Task: estimate the BEEF-vdW against the same mixture result for Tb5Ni2Sb (I4/mcm) (compare: mixture).
Answer: BEEF-vdW decomposition energy ΔE_d (compound minus competing-phase mixture) 2 meV atom⁻¹